Computed values

Q: What does DFT-r2SCAN give for BaLaFeRuO6 (P-42c)?
A: The conventional cell volume is 251.9 Å³ and the number of atoms in the cell is 20.

Task: estimate the DFT-r2SCAN result for LiLa2NbO6 (R3) (remark: doubtful).
Answer: conventional cell volume (hexagonal axes) 379.1 Å³ and number of formula units Z 3

Q: What does SG4 give for tetragonal SrInN (#129)?
A: The conventional cell volume is 121.9 Å³ and the number of atoms in the cell is 6.

Task: estimate the rVV10 result for triclinic C10H12N2O4 (#2).
Answer: conventional cell volume (Z = 1) 241.5 Å³

Task: estimate the r2SCAN+rVV10 result for tetragonal CsNbOF4 (#75).
Answer: unit cell volume 130.8 Å³ and number of formula units Z 1

Task: estimate the DFT-r2SCAN result for monoclinic SrIn4As2 (#12).
Answer: conventional cell volume 380.3 Å³ and number of formula units Z 2

Task: estimate the DFT (LDA) result for ZnTe (P6222).
Answer: cell volume V (6 atoms) 144.9 Å³ and volume per atom 24.15 Å³

Q: What does PBEsol+SOC give for δ-AuSn (P63/mmc)?
A: The conventional cell volume (4 atoms) is 89.36 Å³ and the volume per atom is 22.34 Å³.

Task: estimate the DFT-PBE result for tetragonal SrMg2 (#139).
Answer: volume of the unit cell (6 atoms) 191.5 Å³ and volume per atom 31.92 Å³

Task: estimate the DFT-r2SCAN result for orthorhombic Gd6CoCuCd (#71).
Answer: cell volume V 964.1 Å³, number of atoms in the cell 36 and volume per atom 26.78 Å³

Q: What does GFN1-xTB (tight binding) give for zinc-blende aluminum arsenide (#216)?
A: The unit-cell volume is 173.6 Å³ and the number of atoms in the cell is 8.

Q: What does MACE-MPA-0 (machine-learned potential) give for orthorhombic Y6Rh5Ga (#71)?
A: The unit cell volume (24 atoms) is 500.4 Å³ and the volume per atom is 20.85 Å³.

Q: What does DFT (LDA) give for Heusler NbRu2Al?
A: The unit cell volume is 225.3 Å³ and the number of formula units Z is 4.

Task: estimate the PBE+U result for orthorhombic Ba5Mn2O9 (#44).
Answer: unit-cell volume 527.0 Å³ and number of formula units Z 2

Task: estimate the DFT-PBEsol result for monoclinic Cu2Ga2TeSe3 (#5).
Answer: volume of the conventional unit cell 364.6 Å³ and number of formula units Z 2

Task: estimate the DFT-r2SCAN result for rock-salt HgS (Fm-3m).
Answer: unit cell volume 168.0 Å³ and number of atoms in the cell 8

Q: What does DFT-PBE give for rhombohedral In6As (#166)?
A: The unit cell volume (hexagonal axes) is 1442 Å³, the number of formula units Z is 6 and the volume per atom is 34.34 Å³.

Task: estimate the DFT-r2SCAN result for WC-type hafnium monosulfide (#187).
Answer: conventional cell volume (2 atoms) 34.25 Å³ and volume per atom 17.12 Å³

Q: What does r2SCAN+rVV10 give for triclinic C10H8N4I4 (#2)?
A: The cell volume (26 atoms) is 385.1 Å³.

Task: estimate the DFT (LDA) result for orthorhombic YTaN2O (#42).
Answer: unit-cell volume 477.7 Å³ and number of formula units Z 8

Q: What does DFT-HSE06 give for SnMo2O8 (P-3m1)?
A: The unit cell volume (11 atoms) is 188.8 Å³.

Task: estimate the r2SCAN+rVV10 result for monoclinic silver bismuth telluride (AgBiTe2) (#11).
Answer: volume of the conventional unit cell (Z = 2) 251.4 Å³ and volume per atom 31.43 Å³

Q: What does optPBE-vdW give for L12 NbRh3?
A: The unit cell volume (Z = 1) is 59.36 Å³ and the volume per atom is 14.84 Å³.

Task: estimate the DFT-r2SCAN result for tetragonal Y2MgZrSb2 (#115).
Answer: cell volume 152.0 Å³ and number of atoms in the cell 6

Q: What does r2SCAN+rVV10 give for graphite (carbon) (#194)?
A: The unit-cell volume is 34.88 Å³ and the number of atoms in the cell is 4.

Task: estimate the HSEsol result for triclinic ordered LiSnBr0.5Cl2.5 (#1).
Answer: unit cell volume (10 atoms) 250.8 Å³

Task: estimate the DFT-PBEsol result for GaBPSb (R3m).
Answer: volume of the unit cell (hexagonal axes, Z = 3) 214.2 Å³

Task: estimate the r2SCAN+D4 result for triclinic N2S3Cl (#2).
Answer: volume of the unit cell (12 atoms) 229.6 Å³

Q: What does DFT-HSE06 give for monoclinic K2Na2PbO4 (#12)?
A: The volume of the unit cell (Z = 2) is 305.4 Å³.

Q: What does DFT-PBEsol give for rhombohedral Sc3InO6 (#146)?
A: The unit cell volume (hexagonal axes, Z = 3) is 354.9 Å³ and the volume per atom is 11.83 Å³.

Task: estimate the r2SCAN+rVV10 result for orthorhombic RbLuHgTe3 (#63).
Answer: cell volume (24 atoms) 818.2 Å³ and volume per atom 34.09 Å³

Task: estimate the HSEsol result for tetragonal Ce2Mn2SiGe (#99).
Answer: unit cell volume 108.3 Å³ and number of formula units Z 1